Computed values

PBEsol predicts that a Ni2Sc3Mg(110) slab [P4/mmm] (d_slab = 6.7 Å) has a work function φ of 3.5 eV.
r2SCAN gives the (210) surface of Ru2Si [Pnma] (ending in Ru over Si, Ru and Ru) a work function φ of 4.9 eV.
r2SCAN gives a Zn2Au4YMg(11-20) slab [R-3m] (d_slab = 11.2 Å) a work function φ of 4.2 eV.